{"formula": "tetragonal MgHf₂Pd₂", "sg": "P4/mbm, #127", "xc": "DFT (r2SCAN)", "interband ε2 (3 eV)": 11, "interband ε2 (5 eV)": 7.3}
{"formula": "ScMn3B2", "sg": "P6/mmm", "xc": "DFT (r2SCAN)", "interband ε2 (3 eV)": 13, "interband ε2 (5 eV)": 8.5}